SrMnNpO$_{5}$ (P$\bar{1}$) / r2SCAN+U / volume 15 Å³ per atom
AlVO$_{4}$ (aluminium vanadate) (F$\bar{4}$3m), -1% (001) biaxial strain / HSE06 / volume 21 Å³ per atom
γ-MoC (P-6m2), -1% biaxial strain in the (0001) plane / PBEsol / volume 10 Å³ per atom
CuInSnSe4 (I-4) / r2SCAN / volume 27 Å³ per atom
PtNbSe$_{4}$ (P2/m) / GFN1-xTB (tight binding) / volume 18 Å³ per atom
Cu$_{2}$GaS$_{3}$ (Cc) / r2SCAN+rVV10 / volume 18 Å³ per atom
Ru$_{2}$AgP$_{3}$ (Pm) / r2SCAN+rVV10 / volume 15 Å³ per atom
K$_{3}$SrNi$_{2}$F$_{9}$ (P$\bar{3}$m1) / r2SCAN+U / volume 15 Å³ per atom